DFT results

r²SCAN run on monoclinic LiUNbO6 in P21/c, No. 14 finished: unit cell volume = 489.2 Å³, number of atoms in the cell = 36
r²SCAN run on cubic YAu2Tl in Fm-3m, No. 225 finished: unit cell volume = 349.1 Å³, number of formula units Z = 4
GGA-PBEsol run on orthorhombic strontium orthostannate (Sr2SnO4) in Cmce, No. 64 finished: unit cell volume = 415.3 Å³, number of atoms in the cell = 28
r²SCAN run on hcp ruthenium metal finished: unit cell volume (2 atoms) = 26.98 Å³
PET-MAD-S 1.6 (machine-learned potential) run on cubic calcium hexaboride (CaB6) in Pm-3m, No. 221 finished: unit cell volume (7 atoms) = 70.37 Å³
PET-OMAD-S (machine-learned potential) run on trigonal Sn3C2Ge in P3m1, No. 156 finished: unit cell volume = 234.7 Å³, number of formula units Z = 2
DFT-LDA run on trigonal silicon carbide (SiC) in P3m1, No. 156 finished: unit cell volume (Z = 5) = 100.8 Å³
PET-OMAD-S (machine-learned potential) run on tetragonal Ba4Se3Te in I4/mmm, No. 139 finished: unit cell volume (16 atoms) = 592.7 Å³
r²SCAN run on monoclinic Na2Sn3 in P21/m, No. 11 finished: unit cell volume (Z = 2) = 322.4 Å³
r2SCAN+rVV10 run on trigonal TaMoS4 in P3m1, No. 156 finished: unit cell volume = 113.0 Å³, number of formula units Z = 1
r2SCAN+D3(BJ) run on triclinic C10H4O2S4 in P-1, No. 2 finished: unit cell volume (Z = 2) = 508.5 Å³, volume per atom = 12.71 Å³
GGA-PBEsol run on tetragonal UNi2P2 in I4/mmm, No. 139 finished: unit cell volume = 135.5 Å³, number of atoms in the cell = 10